At the r2SCAN+rVV10 level, La₄Bi₃As (Cmmm, No. 65) shows a colour CIELAB (L*) of 66, a colour CIELAB (a*) of -2, a colour CIELAB (b*) of -5 and a colour CIELAB (C*) of 5.
At the PET-OMat-S (machine-learned potential) level, CrB-type ScSi shows a lowest optical phonon at the zone centre (negative if imaginary) of 184.0 cm⁻¹.
At the vdW-DF-cx level, YIn₂Sc₃Pd₆ (Immm, No. 71) shows a theoretical band gap of 0.00 eV.
At the DFT (PBEsol) level, MgSnPAs (I2₁2₁2₁, No. 24) (remark: without LO-TO splitting) shows a highest zone-center phonon of 337 cm⁻¹.
According to r2SCAN meta-GGA, La6PtZn5 (Cmmm) has a theoretical band gap with spin-orbit coupling of 0.00 eV.
According to r2SCAN meta-GGA, Ni₄GeSi₃ (P2₁/m, No. 11) has a mean interband ε2 from 800 to 2500 nm of 15.
According to r2SCAN meta-GGA, Zr4NiSi (I422) has a permittivity at 633 nm (ε1) of -5.8 and a permittivity at 633 nm (ε2) of 15.
According to r2SCAN+rVV10 and r2SCAN, Ba₄Si₂Te₅Se₃ (P1, No. 1) has a strongest infrared line of 366 cm-1, a strongest infrared line's intensity of 526 km/mol, a total infrared intensity of 2650 km/mol and a highest polar longitudinal frequency of 416 cm-1.
At the r2SCAN meta-GGA level, Y₃Rh₉GeB₂ (P3̄m1, No. 164) shows a field gradient Vzz (Ge) of -1.20 ×10²¹ V/m², a field gradient's asymmetry (Ge) of 0.00, a quadrupole coupling size (Ge) of 5.69 MHz, a highest NQR line (Ge) of 0.949 MHz and a field gradient Vzz (B) of 0.00 ×10²¹ V/m².
At the HSE03+SOC level, Cd₂GeSiP₄ (I4̄, No. 82) shows a theoretical band gap of 1.91 eV.
At the r2SCAN+U level, Co₂Pt₂O₇ (Fd3̄m, No. 227) (remark: may be too low, without LO-TO splitting) shows a highest phonon frequency of 805 cm-1.
At the r2SCAN+rVV10 level, C₁₂H₁₂N₁₀O₁₀S₂Zn (P1̄, No. 2) shows an energy above hull of 444 meV/atom, a cohesive energy of 4.59 eV/atom and a density of 1.95 g/cm³.